Calculations on CuPt-ordered Ga0.5Al0.5As with r²SCAN yield a formation energy from the elements of -0.5 eV atom⁻¹.
With r²SCAN, we obtain for SrCa12Mg6 [R-3, #148] a formation energy from the elements of 0.0 eV atom⁻¹.
With r²SCAN, we obtain for CaCuGa2 [Cmcm, #63] a formation energy from the elements of -0.4 eV atom⁻¹.
With r²SCAN+U, we obtain for U3O8 [P-62m, #189] (NM calculation) a formation energy from the elements of -3.2 eV atom⁻¹. As measured, U3O8 (Amm2) has a formation enthalpy of -854.4 kcal/mol, or -3.368 eV/atom (298 K, combustion calorimetry).
With r²SCAN, we obtain for Cu8Al2Si [C2/m] a formation energy from the elements of -0.1 eV atom⁻¹.
Calculations on pyrochlore Lu2Zr2O7 [Fd-3m] with PBEsol yield a formation energy from the elements of -3.5 eV atom⁻¹.
Calculations on SrPd2As2 [I4/mmm, #139] with PET-OMAD-S (machine-learned potential) yield a formation energy from the elements of -0.8 eV atom⁻¹.
With r²SCAN, we obtain for Mn2GeS4 [Pnma, #62] a formation energy from the elements of -0.8 eV atom⁻¹.
With r²SCAN, we obtain for Nb2C [Pnma, #62] a formation energy from the elements of -0.6 eV atom⁻¹. In the lab, Nb2C (phase not stated) shows a formation enthalpy of -190 kJ/mol (298 K).
With r²SCAN, we obtain for ZrTiCo [Imma, #74] a formation energy from the elements of -0.2 eV atom⁻¹.
Calculations on BiRhS [P213, #198] with r²SCAN yield a formation energy from the elements of -0.5 eV atom⁻¹.
Calculations on Ba2TeSe2S [P1] with WC (remark: doubtful: it includes the strain energy of another functional's geometry) yield a formation energy from the elements of -1.3 eV atom⁻¹.